Simulation summary

When Ca2LaCu4Ga2 [C2/m] is calculated with r2SCAN, the worst-axis ρ0λ is 26.6 ×10⁻¹⁶ Ω m². We ran r2SCAN on Mg3SeS2 [Cc] and found that its √⟨u_a²⟩ of Mg at 298 K is 0.114 Å, its root-mean-square displacement of magnesium atoms along b at 298 K is 0.114 Å, its root-mean-square displacement of magnesium along the c axis at 298 K is 0.117 Å, its √⟨u_a²⟩ of Se at 298 K is 0.108 Å, its root-mean-square displacement of selenium atoms along b at 298 K is 0.108 Å and its root-mean-square displacement of selenium along the c axis at 298 K is 0.112 Å.